Formula, Space group, Case, Functional, Remark, Result, lab value
cubic yttrium sesquioxide, "Ia-3, no. 206", -, DD-r2SCANH with spin-orbit coupling, -, "DD-r²SCANH direct–fundamental gap difference E_g,dir − E_g 0.03 eV", -
C7H5Cl2NO, "Cc, no. 9", -, r2SCAN+rVV10, -, energy above the hull (EAH) 268 meV per atom; atomization energy per atom 4.95 eV atom⁻¹; calculated density 1.66 g/cc, -
MgHfCoIr, F-43m, -, DFT-r2SCAN, -, real part of the dielectric function at 633 nm 5.3; imaginary part of the dielectric function at 633 nm 18, -
BiAg2Sr2As, "Pmmn, no. 59", (011)-oriented surface, r2SCAN+rVV10, -, γ_surf 0.77 J m⁻², -
Ag3Sm2RbSe5, "Cmcm, no. 63", -, r2SCAN+rVV10, -, Rb-site V_zz 1.84 ×10²¹ V/m²; η_Q(Rb) 0.23; modulus of the rubidium nuclear quadrupole coupling e²Qq/h 5.95 MHz; frequency of the uppermost Rb NQR line 3.00 MHz, -
ditantalum silicide, "I4/mcm, no. 140", "In_Si, 1 in 8", AM05, -, DOS within ~0.4 eV of E_F 0.603 states/eV per atom, -
V2HfMgO6, "P1, no. 1", -, DFT-HSE06, -, computed bandgap energy 2.94 eV, -
GaFrO2, "I-42d, no. 122", on the lattice of FrInO2, DFT-r2SCAN, doubtful, lowest q = 0 optical phonon frequency ν_opt (minus sign if imaginary) 14.81 cm⁻¹, -
HgAgNaGeSSe3, "P1, no. 1", +1% biaxial strain in the (010) plane, DFT-r2SCAN, -, lowest q = 0 optical phonon frequency ν_opt (minus sign if imaginary) 24.47 cm⁻¹, -
orthorhombic LaGaO3, Pnma, La vacancy, r2SCAN with HSE06 band edges, -, zero-phonon line (ZPL) for electron capture at q = +1 3.86 eV; E_rel (e⁻ capture at q = +1) 3.07 eV, -
PuCa3Na2O6, "C2/m, no. 12", -, r2SCAN+U, -, average atomic basin volume of sodium from Bader analysis 8.1 Å^3; average atomic basin volume of calcium from Bader analysis 11.7 Å^3; average atomic basin volume of plutonium from Bader analysis 16.5 Å^3; average atomic basin volume of oxygen from Bader analysis 16.1 Å^3, -
La4PtCu3, Pmm2, -, DFT-r2SCAN, -, elastic stiffness constant C44 15.9 GPa; elastic stiffness constant C55 4.7 GPa; elastic stiffness constant C66 13.1 GPa, -
Ga2La3Ca, "Pmc2_1, no. 26", -, DFT-r2SCAN, -, magnetisation μ_0M 0.047 T; spin polarisation P(E_F) 33 %, -
EuO, Fm-3m, -, DFT-HSE06, -, computed bandgap energy 0.00 eV, "optical gap 1.12 eV (fcc, 4f to 5d t2g gap)"
TiSc2CaO6, "R3, no. 146", at 600 K, DFT-r2SCAN, -, 100 × F_cubic/F_harmonic at classical thermal displacements 20; percent 4-phonon contribution to τ⁻¹ of heat-carrying phonons 8; percentage contribution of tunneling to thermal conductivity 24, -
Y3N2, "R-3m, no. 166", -, "r2SCAN+rVV10, from the optical spectrum", -, free-carrier plasma energy 2.70 eV, -
Pb4AlAu3Sr2, "P-4m2, no. 115", -, DFT-r2SCAN, -, E_f -0.41 eV atom⁻¹, -
ScNaS2, R-3m, on the lattice of ScInS2, DFT-r2SCAN, -, mean nearest-neighbour (NN) spacing 2.752 Å; ⟨d⟩ from the Na site to its 6 NNs 3.105 Å, -
Ir2MnSm2, "C2/m, no. 12", -, DFT-PBEsol, -, net magnetization 2.26 μB/atom, -
platinous iodide, "Cmce, no. 64", -, DFT-r2SCAN, -, calculated density 6.79 g/cc; atomization energy per atom 2.91 eV atom⁻¹, PtI2 (P21/c): density 7.65 g/cm³; PtI2 (phase not stated): cohesive energy 2.87 eV per atom (heats of formation)
ordered RbI0.25Br0.75, "Cmmm, no. 65", -, r2SCAN+rVV10, -, I-site V_zz -1.20 ×10²¹ V/m²; η_Q(I) 0.98; modulus of the iodine nuclear quadrupole coupling e²Qq/h 20.0 MHz; frequency of the uppermost I NQR line 5.32 MHz, -
Tl6SI4, P4/mnc, -, r2SCAN+rVV10, -, vibrational free energy at 50 K 7 meV per atom; vibrational free energy at 100 K -6 meV per atom; vibrational free energy at 200 K -50 meV per atom; vibrational free energy at 298 K -106 meV per atom; vibrational free energy at 600 K -323 meV per atom; vibrational free energy at 1000 K -670 meV per atom, -
CuAu-ordered copper aluminum selenide, -, -0.8% uniaxial strain along [110], vdW-DF-cx, -, lowest q = 0 optical phonon frequency ν_opt (minus sign if imaginary) 58.28 cm⁻¹, -
Sn2CaRb2Se4, "C2/m, no. 12", -, r2SCAN+rVV10, -, Rb 4p PDOS per atom integrated over occupied states 6.0; occupied Rb 4p band center relative to the valence band maximum -11.94 eV; Sn 5s PDOS per atom integrated over occupied states 1.6; occupied Sn 5s band center relative to the valence band maximum -6.53 eV; Sn 5p PDOS per atom integrated over occupied states 2.1; Se 4p PDOS per atom integrated over occupied states 4.9, -
film of Sr3Sn2O7(100) on La2Si2O7(001), -, -, r2SCAN+rVV10, -, work per unit area to separate the interface into two free surfaces 0.93 J m⁻²; minimum interfacial distance 1.89 Å; dipole-induced potential shift at the interface -1.52 eV, -
LaTa3O9, Pnma, Ta on La's site, DFT-HSE06, further charges may be stable, (+2/+1) level relative to the valence band maximum 3.27 eV; (+2/+1) level's depth below the conduction band minimum 1.03 eV; (+1/-1) level relative to the valence band maximum 4.12 eV; (+1/-1) level's depth below the conduction band minimum 0.17 eV; (-1/-4) level relative to the valence band maximum 4.16 eV; (-1/-4) level's depth below the conduction band minimum 0.13 eV, -
Ag2ThP2, "P-3m1, no. 164", -, DFT-r2SCAN, -, E_f -0.77 eV atom⁻¹, -
dizinc titanate, "P4_322, no. 95", Cl_i, "r2SCAN, against HSE06's band edges", -, donor ionization energy ΔE_D from the conduction band edge 2.07 eV; energy separation between the deepest defect level and the nearest band edge 2.07 eV; energy of the defect's acceptor level (E_VBM = 0) 2.09 eV, -
Sn3Sc5Se, "P6_3/mcm, no. 193", 119Sn Mössbauer resonance, DFT-r2SCAN, -, chemical isomer shift of tin relative to SnO2 or CaSnO3 1.82 mm/s; tin quadrupole splitting Δ -1.02 mm/s; Sn-site V_zz 12.3 ×10²¹ V/m²; η_Q(Sn) 0.06, -
LaCo3Ga2, P6/mmm, -, DFT-r2SCAN, -, calculated density 7.97 g/cc; signed distance to the hull of all other phases (positive above) 176 meV per atom; atomization energy per atom 4.20 eV atom⁻¹; DOS at E_F 0.52 per eV per atom, -
Ba(BF4)2, C2/m, "Na on Ba's site, in the growth that favours it most", r2SCAN with HSE06 band edges, further charges may be stable, formation energy with the Fermi level at midgap -1.69 eV, -
Pd3Sr2Ge, "R-3m, no. 166", -, DFT-r2SCAN, -, elastic stiffness constant C11 133 GPa; elastic stiffness constant C12 51.0 GPa; elastic stiffness constant C13 61.8 GPa; elastic stiffness constant C33 145 GPa; elastic stiffness constant C44 12.2 GPa; elastic stiffness constant C14 -2.0 GPa, -